DFT results

1. CdHg₅Te₆ (P3m1, no. 156), +1.6% uniaxial strain parallel to [0001]: DFT (r2SCAN) mean transverse strain -0.444 %
2. Co₃Pt (I4/mmm, no. 139), -1.5% uniaxial strain parallel to [001]: DFT (PBEsol) mean transverse strain 0.578 %
3. Ru₄IrCo (P3m1, no. 156), -2.4% uniaxial strain parallel to [11-20]: DFT (PBEsol) mean transverse strain 0.584 %
4. Co₂PtPd (P4/mmm, no. 123), -0.5% uniaxial strain parallel to [001]: DFT (PBEsol) mean transverse strain 0.150 %